Task: estimate the r²SCAN+rVV10 result for CeClTe in Pnma, #62.
Answer: unit cell volume 330.4 Å³ and number of formula units Z 4

Q: What does r²SCAN+SOC give for Cu2InGaSe4 (copper indium gallium selenide) in I-42m, #121?
A: The conventional cell volume is 370.0 Å³, the number of atoms in the cell is 16 and the volume per atom is 23.12 Å³.

Q: What does PBEsol give for Ce2Cu2O2STe in Imma, #74?
A: The cell volume is 547.4 Å³, the number of formula units Z is 4 and the volume per atom is 17.11 Å³.

Task: estimate the PBEsol result for Sr3PbS4 (strontium lead sulfide) in Pmmm, #47.
Answer: unit-cell volume 211.5 Å³ and number of formula units Z 1

Q: What does PBEsol give for La2ScInO6 in R-3?
A: The cell volume (hexagonal axes, Z = 3) is 404.0 Å³.

Q: What does PBEsol give for Zr8Pt2In3Ga3 in I4/mmm?
A: The unit cell volume (32 atoms) is 614.5 Å³ and the volume per atom is 19.20 Å³.

Q: What does LDA give for NaAlSi (sodium aluminum silicide) in P4/nmm, #129?
A: The cell volume is 119.0 Å³, the number of atoms in the cell is 6 and the volume per atom is 19.83 Å³.

Task: estimate the PBE+D3(BJ) result for YCl (yttrium chloride) in R-3m, #166.
Answer: unit cell volume (hexagonal axes) 328.1 Å³ and number of atoms in the cell 12

Task: estimate the SevenNet-0 (machine-learned potential) result for F2OPbSn in Pmmn, #59.
Answer: unit cell volume (Z = 4) 384.6 Å³ and volume per atom 19.23 Å³

Q: What does MACE-MPA-0 (machine-learned potential) give for La5Nb2O12 (lanthanum niobium oxide) in C2/m, #12?
A: The cell volume V (38 atoms) is 597.8 Å³ and the volume per atom is 15.73 Å³.

Task: estimate the vdW-DF-cx result for O8PSr3V in R3m, #160.
Answer: volume of the conventional unit cell (hexagonal axes) 521.4 Å³ and number of formula units Z 3

Task: estimate the r2SCAN result for K2Mg5Sn3 intermetallic in I4/mmm, #139.
Answer: cell volume (20 atoms) 576.8 Å³

Task: estimate the r2SCAN result for HNb6Sb2 in P-4m2, #115.
Answer: conventional cell volume (Z = 1) 149.9 Å³

Q: What does r2SCAN give for Ta2Pd3Ru3Si4 (tantalum palladium ruthenium silicide) in I4/mmm, #139?
A: The volume of the conventional unit cell is 334.5 Å³ and the number of atoms in the cell is 24.

Task: estimate the r²SCAN+rVV10 result for Br2ClIZn in C2/c, #15.
Answer: conventional cell volume 1313 Å³, number of formula units Z 8 and volume per atom 32.83 Å³

Q: What does r2SCAN give for cubic ZrO2 in Fm-3m?
A: The unit cell volume is 131.9 Å³ and the number of formula units Z is 4.